Calculated properties

| formula | method | valence-band offset (Rb2Se3 minus MgGeP2) [eV] | conduction-band offset (Rb2Se3 minus MgGeP2) [eV] |
|---|---|---|---|
| Cmc21 Rb2Se3(010) on I-42d MgGeP2(001) | r2SCAN+rVV10 with HSE06 band edges | -0.24 | -0.79 |